First-principles data

* Co2Fe0.25Zr0.75Al (space group Fm-3m), random alloy: r²SCAN mean atomic volume 13 Å3/atom
* PdAu3 (space group P6_3/mmc): HISS (remark: doubtful) electronic DOS in a window of about ±0.4 eV centered on the Fermi energy 0.234 states/eV per atom
* K2Li4BiSb (space group Pmm2): r2SCAN+rVV10 hole eff. mass (a direction) 0.16 m0, m_h* along b 0.80 m0, effective mass of holes in the c direction 6.5 m0
* LaMn4Ga8 (space group I4/mmm): r²SCAN ⟨V_Bader⟩(La) 21.8 Å3, ⟨V_Bader⟩(Mn) 13.5 Å3, ⟨V_Bader⟩(Ga) 17.5 Å3